Computed values

Be2Zn3SSe4 (R3m) by OFR2 -> unit cell volume (hexagonal axes, Z = 3) 589.4 Å³
HfZrIn (I4mm) by HISS -> unit cell volume (6 atoms) 134.6 Å³, volume per atom 22.43 Å³
Rb4HI3 (Cmmm) by DFT-r2SCAN -> cell volume V (16 atoms) 738.5 Å³, volume per atom 46.16 Å³
Nb2Ir3 (Immm) by DFT-HSE06 -> cell volume (Z = 2) 154.4 Å³
Pb2Nb2O3(SeO3)4 (C2/c) by DFT-r2SCAN -> unit-cell volume 1448 Å³, number of formula units Z 4
CdSe (P42/mnm) by DFT-HSE06 -> unit cell volume (8 atoms) 244.2 Å³
WCo3 (P-6m2) by rVV10 -> cell volume V 50.56 Å³, number of formula units Z 1
Sr4PSe2Br (P2/m) by r2SCAN+rVV10 -> volume of the conventional unit cell 244.5 Å³, number of formula units Z 1, volume per atom 30.56 Å³